formula & space group & method & result \\
\hline
BaAlSiH & P3m1, no. 156 & LDA & unit-cell volume (4 atoms) 80.12 Å³; volume per atom 20.03 Å³ \\
CaCu5-type YFe5 & - & r²SCAN & volume of the conventional unit cell (6 atoms) 89.94 Å³ \\
RuNbO4 & C2/m & r²SCAN & unit-cell volume (24 atoms) 267.8 Å³; volume per atom 11.16 Å³ \\
InAlBSb3 & Cm, no. 8 & PET-OMAD-S (machine-learned potential) & volume of the unit cell (Z = 2) 315.8 Å³ \\
SrCd3O4 & Pm-3m & LDA & conventional cell volume 107.8 Å³; number of atoms in the cell 8 \\
BaCo2F6 & P-31m, no. 162 & HSE06 & conventional cell volume 142.5 Å³; number of formula units Z 1 \\
ZrN & P6_3/mmc, no. 194 & r²SCAN & unit cell volume 48.22 Å³; number of atoms in the cell 4; volume per atom 12.06 Å³ \\
Nb3Mo3Pt2 & R32, no. 155 & SevenNet-0 (machine-learned potential) & unit cell volume (hexagonal axes) 400.9 Å³; number of formula units Z 3; volume per atom 16.70 Å³ \\
PdNiSn & P4/nmm, no. 129 & SevenNet-l3i5 (machine-learned potential) & volume of the unit cell 97.91 Å³; number of formula units Z 2; volume per atom 16.32 Å³ \\
LaNi & P63/mmc & GGA-PBEsol & volume of the conventional unit cell (Z = 2) 88.45 Å³ \\
C5H15Cl2NPW & P-1, no. 2 & r2SCAN+rVV10 & unit cell volume 530.0 Å³; number of formula units Z 2 \\
Au & Fm-3m & GGA-PBE & conventional cell volume 72.58 Å³; number of atoms in the cell 4 \\
Ba2Sr2AsSbBr2 & P2/m, no. 10 & HSE06 & cell volume (8 atoms) 308.9 Å³ \\
Ti3Ga & I4/mmm, no. 139 & r²SCAN & volume of the conventional unit cell (Z = 2) 130.0 Å³; volume per atom 16.25 Å³ \\
Pd2Pt6Sn & P4_2/mnm, no. 136 & r²SCAN & unit cell volume 280.3 Å³; number of formula units Z 2 \\
Ge2WO5 & Immm & r²SCAN & unit cell volume 290.4 Å³; number of formula units Z 2; volume per atom 18.15 Å³ \\